Calculated properties

Task: estimate the hybrid DFT (HSE06) result for Y5AgSe8 [I-4] (+1.12% shear strain between [001] and [100]).
Answer: onset of strong absorption (10 per μm) 2.977 eV, reflectance at 589 nm 26.76 %, refractive index at 589 nm 3.144, extinction coefficient at 589 nm 0.000, refractive index at 193 nm 1.954 and extinction coefficient at 193 nm 2.000

Q: What does DFT (r2SCAN) give for NiFe$_3$Sb$_4$ [P2/m, monoclinic]?
A: The volume is 18 Å³/atom.

Task: estimate the r²SCAN+rVV10 result for AlTe [R3m].
Answer: bulk modulus 25 GPa

Task: estimate the r²SCAN+rVV10 result for C$_7$H$_7$NO$_3$S [P-1, triclinic].
Answer: mean electron effective mass 4.40 m_e